First-principles data

NbSe₂S (space group No. 11) was studied in r2SCAN+rVV10, where its unscreened plasma energy of the conduction electrons equals 4.82 eV, its lowest bare plasma energy over all polarisations equals 1.65 eV, its lowest-energy plasmon equals 20.33 eV, its solar absorptance of an opaque sample equals 56 % and its width of the hyperbolic region equals 0.98 eV. Pt2Ga3 (space group P-3m1) was studied in r2SCAN, where its unscreened plasma energy of the conduction electrons equals 5.41 eV, its lowest bare plasma energy over all polarisations equals 4.09 eV, its solar absorptance of an opaque sample equals 44 %, its T_lum (film thickness 10 nm) equals 22 % and its ⟨ε_2^inter⟩ (800–2500 nm) equals 20. Within r2SCAN, AuIn₆Sn₂ (space group No. 189) is found to have an unscreened plasma energy of the conduction electrons of 5.96 eV, a lowest-energy plasmon of 11.70 eV, a plasmonic figure of merit −ε′/ε″ at 633 nm of 1.2, a solar absorptance of an opaque sample of 18 %, a T_lum (film thickness 10 nm) of 12 % and a width of the hyperbolic region of 0.00 eV. BaMgPd₂Zn₂ (space group No. 164) was studied in r2SCAN, where its unscreened plasma energy of the conduction electrons equals 4.95 eV, its lowest bare plasma energy over all polarisations equals 3.34 eV, its lowest-energy plasmon equals 6.48 eV, its plasmonic figure of merit −ε′/ε″ at 633 nm equals 0.85, its solar absorptance of an opaque sample equals 32 % and its T_lum (film thickness 10 nm) equals 39 %. TaCuGaAl (space group No. 47) was studied in r2SCAN, where its unscreened plasma energy of the conduction electrons equals 5.18 eV, its lowest bare plasma energy over all polarisations equals 5.02 eV, its lowest-energy plasmon equals 17.67 eV, its solar absorptance of an opaque sample equals 49 %, its T_lum (film thickness 10 nm) equals 26 % and its width of the hyperbolic region equals 0.00 eV. Li₂NbO₃ (space group No. 71) was studied in r2SCAN, where its unscreened plasma energy of the conduction electrons equals 3.83 eV, its lowest bare plasma energy over all polarisations equals 1.00 eV, its lowest-energy plasmon equals 2.59 eV, its width of the transparent window on the high-energy side of the plasmon equals 1.98 eV, its solar absorptance of an opaque sample equals 57 % and its T_lum (film thickness 10 nm) equals 98 %. Y₂Ag₅ (space group No. 72) was studied in r2SCAN, where its unscreened plasma energy of the conduction electrons equals 3.54 eV, its lowest bare plasma energy over all polarisations equals 3.26 eV, its lowest-energy plasmon equals 9.70 eV, its plasmonic figure of merit −ε′/ε″ at 633 nm equals 0.67, its solar absorptance of an opaque sample equals 35 % and its T_lum (film thickness 10 nm) equals 38 %. Rh5Cu (space group P4/mmm) was studied in r2SCAN, where its unscreened plasma energy of the conduction electrons equals 7.03 eV, its lowest bare plasma energy over all polarisations equals 6.36 eV, its lowest-energy plasmon equals 8.90 eV, its plasmonic figure of merit −ε′/ε″ at 633 nm equals 1.2, its solar absorptance of an opaque sample equals 18 % and its T_lum (film thickness 10 nm) equals 12 %. Zr3Co2Pd (space group P4/mmm) was studied in r2SCAN, where its unscreened plasma energy of the conduction electrons equals 3.91 eV, its lowest bare plasma energy over all polarisations equals 2.45 eV, its lowest-energy plasmon equals 13.38 eV, its solar absorptance of an opaque sample equals 43 %, its T_lum (film thickness 10 nm) equals 28 % and its width of the hyperbolic region equals 0.00 eV. Within r2SCAN, Ba₂AgZn₃In₄ (space group No. 115) is found to have an unscreened plasma energy of the conduction electrons of 4.69 eV, a lowest bare plasma energy over all polarisations of 4.04 eV, a lowest-energy plasmon of 10.16 eV, a plasmonic figure of merit −ε′/ε″ at 633 nm of 0.33, a solar absorptance of an opaque sample of 37 % and a T_lum (film thickness 10 nm) of 28 %. Ba₂Pt₄In₃ (space group No. 64) was studied in r2SCAN, where its unscreened plasma energy of the conduction electrons equals 3.28 eV, its lowest bare plasma energy over all polarisations equals 3.15 eV, its lowest-energy plasmon equals 11.86 eV, its plasmonic figure of merit −ε′/ε″ at 633 nm equals 0.21, its solar absorptance of an opaque sample equals 40 % and its T_lum (film thickness 10 nm) equals 33 %. Within r2SCAN, Sr₂Pd₄Ge₃As (space group No. 115) is found to have an unscreened plasma energy of the conduction electrons of 4.47 eV, a lowest bare plasma energy over all polarisations of 2.72 eV, a lowest-energy plasmon of 12.40 eV, a plasmonic figure of merit −ε′/ε″ at 633 nm of 0.89, a solar absorptance of an opaque sample of 35 % and a T_lum (film thickness 10 nm) of 42 %. Within r2SCAN, Ba2Pd4InGa3 (space group P-4m2) is found to have an unscreened plasma energy of the conduction electrons of 4.66 eV, a lowest bare plasma energy over all polarisations of 3.40 eV, a lowest-energy plasmon of 11.02 eV, a plasmonic figure of merit −ε′/ε″ at 633 nm of 0.96, a solar absorptance of an opaque sample of 32 % and a T_lum (film thickness 10 nm) of 39 %. ZrSiTe (space group P4/nmm) was studied in r2SCAN+rVV10, where its unscreened plasma energy of the conduction electrons equals 3.40 eV, its lowest bare plasma energy over all polarisations equals 1.38 eV, its lowest-energy plasmon equals 18.29 eV, its solar absorptance of an opaque sample equals 56 %, its T_lum (film thickness 10 nm) equals 34 % and its width of the hyperbolic region equals 0.18 eV. Hf₂ZrCo₃ (space group No. 65) was studied in r2SCAN, where its unscreened plasma energy of the conduction electrons equals 4.56 eV, its lowest bare plasma energy over all polarisations equals 4.34 eV, its lowest-energy plasmon equals 15.78 eV, its solar absorptance of an opaque sample equals 50 %, its T_lum (film thickness 10 nm) equals 28 % and its width of the hyperbolic region equals 0.00 eV. Within r2SCAN, Sc₄GaAlN₂ (space group No. 187) is found to have an unscreened plasma energy of the conduction electrons of 4.16 eV, a lowest bare plasma energy over all polarisations of 1.93 eV, a lowest-energy plasmon of 13.51 eV, a solar absorptance of an opaque sample of 48 %, a T_lum (film thickness 10 nm) of 31 % and a width of the hyperbolic region of 0.00 eV. Within r2SCAN, TiPd (space group No. 123) is found to have an unscreened plasma energy of the conduction electrons of 5.46 eV, a lowest bare plasma energy over all polarisations of 5.17 eV, a lowest-energy plasmon of 11.40 eV, a plasmonic figure of merit −ε′/ε″ at 633 nm of 0.35, a solar absorptance of an opaque sample of 38 % and a T_lum (film thickness 10 nm) of 30 %. Within r2SCAN, RhCu (space group R-3m) is found to have an unscreened plasma energy of the conduction electrons of 7.11 eV, a lowest bare plasma energy over all polarisations of 5.87 eV, a lowest-energy plasmon of 10.38 eV, a plasmonic figure of merit −ε′/ε″ at 633 nm of 0.96, a solar absorptance of an opaque sample of 25 % and a T_lum (film thickness 10 nm) of 23 %. Within r2SCAN, ScZr₂Al (space group No. 139) is found to have an unscreened plasma energy of the conduction electrons of 3.68 eV, a lowest bare plasma energy over all polarisations of 2.98 eV, a lowest-energy plasmon of 15.57 eV, a plasmonic figure of merit −ε′/ε″ at 633 nm of 0.13, a solar absorptance of an opaque sample of 39 % and a T_lum (film thickness 10 nm) of 20 %. HfRu5Ga4 (space group P4/mmm) was studied in r2SCAN, where its unscreened plasma energy of the conduction electrons equals 5.57 eV, its lowest bare plasma energy over all polarisations equals 4.06 eV, its lowest-energy plasmon equals 21.01 eV, its solar absorptance of an opaque sample equals 44 %, its T_lum (film thickness 10 nm) equals 32 % and its width of the hyperbolic region equals 0.00 eV. BaNiCuGe2 (space group I-4m2) was studied in r2SCAN, where its unscreened plasma energy of the conduction electrons equals 4.63 eV, its lowest bare plasma energy over all polarisations equals 3.28 eV, its lowest-energy plasmon equals 12.19 eV, its plasmonic figure of merit −ε′/ε″ at 633 nm equals 0.34, its solar absorptance of an opaque sample equals 44 % and its T_lum (film thickness 10 nm) equals 43 %.